Within DFT (r2SCAN), CaAu4Ga2Sn (R-3m) is found to have a lightness (L*) of 89, an a* (CIELAB colour) of 2, a CIELAB b* of -2 and a C* (CIELAB color) of 3. Within DFT (r2SCAN), GaPt6Y2B (R-3m) is found to have a lightness (L*) of 79, an a* (CIELAB colour) of -2, a CIELAB b* of -1 and a C* (CIELAB color) of 2. Sc4CSe2S (P2/m) was studied in DFT (r2SCAN), where its lightness (L*) equals 60, its a* (CIELAB colour) equals -4, its CIELAB b* equals -2 and its C* (CIELAB color) equals 4. CaSr2GeO (P4/mmm) was studied in DFT (r2SCAN), where its lightness (L*) equals 66, its a* (CIELAB colour) equals 0.00, its CIELAB b* equals -1 and its C* (CIELAB color) equals 1.